{"formula": "K2LiAlP2", "sg": "Ibam", "case": "electrons", "xc": "r2SCAN with spin–orbit coupling", "thermopower S with 1e+18 carriers/cm³ at 300 K [μV/K]": -482, "thermopower S with 1e+19 carriers/cm³ at 300 K [μV/K]": -287, "thermopower S with 1e+20 carriers/cm³ at 300 K [μV/K]": -117, "thermopower S with 1e+21 carriers/cm³ at 300 K [μV/K]": -61}
{"formula": "BiMgO(AsO4)", "sg": "#2", "case": "holes", "xc": "HSE06 with spin–orbit coupling", "thermopower S with 1e+18 carriers/cm³ at 300 K [μV/K]": 638, "thermopower S with 1e+19 carriers/cm³ at 300 K [μV/K]": 440, "thermopower S with 1e+20 carriers/cm³ at 300 K [μV/K]": 248, "thermopower S with 1e+21 carriers/cm³ at 300 K [μV/K]": 92}
{"formula": "KHoS2", "sg": "#166", "case": "electrons", "xc": "HSE", "thermopower S with 1e+18 carriers/cm³ at 300 K [μV/K]": -531, "thermopower S with 1e+19 carriers/cm³ at 300 K [μV/K]": -335, "thermopower S with 1e+20 carriers/cm³ at 300 K [μV/K]": -152, "thermopower S with 1e+21 carriers/cm³ at 300 K [μV/K]": -41}
{"formula": "Rb4SnO4", "sg": "#2", "case": "holes", "xc": "HSE06 with spin–orbit coupling", "remark": "The holes are so heavy that they may hop rather than move in bands, which the calculation assumes", "thermopower S with 1e+18 carriers/cm³ at 300 K [μV/K]": 688, "thermopower S with 1e+19 carriers/cm³ at 300 K [μV/K]": 490, "thermopower S with 1e+20 carriers/cm³ at 300 K [μV/K]": 296, "thermopower S with 1e+21 carriers/cm³ at 300 K [μV/K]": 117}
{"formula": "NaCdSb", "sg": "Pnma", "case": "electrons", "xc": "r2SCAN with spin–orbit coupling", "remark": "The undoped crystal's own electrons and holes change the coefficient by 10 μV/K or more up to 10¹⁹ per cm³ at 600 K and up to 10¹⁹ at 900 K, and the second set's often at heavier doping and lower temperature too. Those values hang on the gap, and on giving electrons and holes the same relaxation time. r2SCAN usually makes a gap too narrow. HSE06 gives these bands a gap of 0.43 eV", "thermopower S with 1e+18 carriers/cm³ at 300 K [μV/K]": -349, "thermopower S with 1e+19 carriers/cm³ at 300 K [μV/K]": -172, "thermopower S with 1e+20 carriers/cm³ at 300 K [μV/K]": -51}
{"formula": "La3BO3N2", "sg": "Pnma", "case": "electrons", "xc": "r2SCAN with spin–orbit coupling", "thermopower S with 1e+18 carriers/cm³ at 300 K [μV/K]": -442, "thermopower S with 1e+19 carriers/cm³ at 300 K [μV/K]": -248, "thermopower S with 1e+20 carriers/cm³ at 300 K [μV/K]": -91}
{"formula": "SrHfSi3O9", "sg": "#188", "case": "electrons", "xc": "r2SCAN with spin–orbit coupling", "thermopower S with 1e+18 carriers/cm³ at 300 K [μV/K]": -409, "thermopower S with 1e+19 carriers/cm³ at 300 K [μV/K]": -217, "thermopower S with 1e+20 carriers/cm³ at 300 K [μV/K]": -69}
{"formula": "MgSeO3·2H2O", "sg": "#14", "case": "holes", "xc": "r2SCAN with spin–orbit coupling", "remark": "The holes are so heavy that they may hop rather than move in bands, which the calculation assumes", "thermopower S with 1e+18 carriers/cm³ at 300 K [μV/K]": 709, "thermopower S with 1e+19 carriers/cm³ at 300 K [μV/K]": 510, "thermopower S with 1e+20 carriers/cm³ at 300 K [μV/K]": 315, "thermopower S with 1e+21 carriers/cm³ at 300 K [μV/K]": 139}
{"formula": "neodymium oxytelluride (Nd2O2Te)", "sg": "#139", "case": "holes", "xc": "HSE", "thermopower S with 1e+18 carriers/cm³ at 300 K [μV/K]": 622, "thermopower S with 1e+19 carriers/cm³ at 300 K [μV/K]": 425, "thermopower S with 1e+20 carriers/cm³ at 300 K [μV/K]": 232, "thermopower S with 1e+21 carriers/cm³ at 300 K [μV/K]": 69}
{"formula": "Bi2AsS2", "sg": "C2/m", "case": "holes", "xc": "r2SCAN with spin–orbit coupling", "remark": "The undoped crystal's own electrons and holes change the coefficient by 10 μV/K or more up to 10¹⁹ per cm³ at 300 K, up to 10¹⁹ at 600 K and up to 10²⁰ at 900 K, and the second set's often at heavier doping and lower temperature too. Those values, of which some even have their sign reversed, hang on the gap, and on giving electrons and holes the same relaxation time. r2SCAN usually makes a gap too narrow. HSE06 gives these bands a gap of 0.12 eV", "thermopower S with 1e+18 carriers/cm³ at 300 K [μV/K]": 15, "thermopower S with 1e+19 carriers/cm³ at 300 K [μV/K]": 146, "thermopower S with 1e+20 carriers/cm³ at 300 K [μV/K]": 50}
{"formula": "Y2ZnS4", "sg": "#62", "case": "holes", "xc": "r2SCAN with spin–orbit coupling", "thermopower S with 1e+18 carriers/cm³ at 300 K [μV/K]": 504, "thermopower S with 1e+19 carriers/cm³ at 300 K [μV/K]": 312, "thermopower S with 1e+20 carriers/cm³ at 300 K [μV/K]": 154, "thermopower S with 1e+21 carriers/cm³ at 300 K [μV/K]": 45}
{"formula": "CaPtTeO6", "sg": "#149", "case": "holes", "xc": "HSE06 with spin–orbit coupling", "remark": "The holes are so heavy that they may hop rather than move in bands, which the calculation assumes", "thermopower S with 1e+18 carriers/cm³ at 300 K [μV/K]": 780, "thermopower S with 1e+19 carriers/cm³ at 300 K [μV/K]": 581, "thermopower S with 1e+20 carriers/cm³ at 300 K [μV/K]": 384, "thermopower S with 1e+21 carriers/cm³ at 300 K [μV/K]": 192}